Calculated properties

Li2Hf2IrPtAlSn (I212121)
functional: r2SCAN
unit cell volume: 513.9 Å³
number of atoms in the cell: 32

Al2Tl2P2SbAs (#6)
functional: r2SCAN
unit cell volume: 211.5 Å³
number of formula units Z: 1

Cd5HgSe6 (P3m1)
functional: PET-MAD-S 1.6 (machine-learned potential)
unit cell volume (Z = 1): 348.1 Å³

Sr3P6O6N8 (#147)
functional: r2SCAN
unit cell volume (23 atoms): 279.2 Å³

HgRb2Se (#225)
functional: HSE06
unit cell volume (Z = 4): 582.9 Å³

MnFeAl (I4mm)
functional: PBEsol
unit cell volume (Z = 2): 66.85 Å³

PdLa2I2 (#166)
functional: r²SCAN+rVV10
unit cell volume (hexagonal axes): 531.3 Å³
number of formula units Z: 3

Al2MoB2 (#44)
functional: MACE-MPA-0 (machine-learned potential)
unit cell volume (Z = 2): 122.9 Å³
volume per atom: 12.29 Å³

ScLu (#187)
functional: PET-OMat-S (machine-learned potential)
unit cell volume: 54.10 Å³
number of formula units Z: 1

Zr2Ba3S4Te3 (#107)
functional: PET-OMAD-S (machine-learned potential)
unit cell volume (24 atoms): 739.1 Å³

Pt4SnGe3Se4 (P1)
functional: r2SCAN
unit cell volume: 230.5 Å³
number of atoms in the cell: 12
volume per atom: 19.21 Å³

Al3Zn6Sr3SiGe2 (#5)
functional: r2SCAN
unit cell volume: 597.4 Å³
number of formula units Z: 2

Mo2TaSi2C5 (#156)
functional: LDA
unit cell volume: 117.5 Å³
number of formula units Z: 1

AsAlNSb (#156)
functional: r2SCAN
unit cell volume (Z = 1): 83.26 Å³

In3Ga3PSb5 (Pmm2)
functional: PET-MAD-S 1.6 (machine-learned potential)
remark: doubtful: it relaxed to a cell whose proportions differ from the given one's by over 8%
unit cell volume (12 atoms): 295.8 Å³

PdLu3 (#62)
functional: r²SCAN+rVV10
unit cell volume: 398.7 Å³
number of formula units Z: 4

CaMg5Bi4 (P-3m1)
functional: mBEEF
unit cell volume: 289.4 Å³
number of atoms in the cell: 10
volume per atom: 28.94 Å³

ZnPd2In (Fm-3m)
functional: HSE06
unit cell volume: 255.1 Å³
number of atoms in the cell: 16

RuSn7Ag32Se32 (#8)
functional: r²SCAN+rVV10
unit cell volume: 3465 Å³
number of atoms in the cell: 144

TlSc2C (#194)
functional: PBEsol
unit cell volume (Z = 2): 145.2 Å³

AlPt4Ti (#216)
functional: MACE-MPA-0 (machine-learned potential)
unit cell volume (24 atoms): 403.6 Å³
volume per atom: 16.81 Å³

wurtzite beryllia
functional: MS2
unit cell volume: 27.28 Å³
number of atoms in the cell: 4
volume per atom: 6.820 Å³

Y2C3Sb (P-1)
functional: r²SCAN+rVV10
unit cell volume (48 atoms): 865.9 Å³

BiIn2 (#194)
functional: LDA
unit cell volume (Z = 2): 161.6 Å³